Computed values

## orthorhombic BaSrZnAs2 (No. 36)
r²SCAN+rVV10 results
energy above the convex hull: 0.0 meV/atom
crystal binding energy relative to isolated atoms: 3.56 eV atom⁻¹
theoretical density: 5.15 g cm⁻³

## monoclinic LiInAlBr5 (No. 15)
r²SCAN+rVV10 results
energy above the convex hull: 33 meV/atom
crystal binding energy relative to isolated atoms: 3.17 eV atom⁻¹
theoretical density: 3.73 g cm⁻³

## orthorhombic NaInTe (No. 63)
r²SCAN+rVV10 results
energy above the convex hull: 7 meV/atom
crystal binding energy relative to isolated atoms: 2.80 eV atom⁻¹
theoretical density: 4.69 g cm⁻³
formation energy per atom including spin-orbit coupling: -0.705 eV atom⁻¹

## SrGeS2 (Pmc21)
r2SCAN results
energy above the convex hull: 68 meV/atom
crystal binding energy relative to isolated atoms: 4.26 eV atom⁻¹
theoretical density: 3.96 g cm⁻³

## SrGa2TiO6 (C2/c)
r2SCAN results
energy above the convex hull: 105 meV/atom
crystal binding energy relative to isolated atoms: 5.59 eV atom⁻¹
theoretical density: 4.40 g cm⁻³

## monoclinic PbHgCl4 (No. 15)
r²SCAN+rVV10 results
energy above the convex hull: 27 meV/atom
crystal binding energy relative to isolated atoms: 2.64 eV atom⁻¹
theoretical density: 5.61 g cm⁻³
formation energy per atom including spin-orbit coupling: -1.069 eV atom⁻¹

## Ag3SnF7 (Cm)
r2SCAN results
energy above the convex hull: 30 meV/atom
crystal binding energy relative to isolated atoms: 3.51 eV atom⁻¹
theoretical density: 6.08 g cm⁻³
formation energy per atom including spin-orbit coupling: -1.867 eV atom⁻¹

## orthorhombic CaCu3O4 (No. 65)
r2SCAN results
energy above the convex hull: 67 meV/atom
crystal binding energy relative to isolated atoms: 4.48 eV atom⁻¹
theoretical density: 5.10 g cm⁻³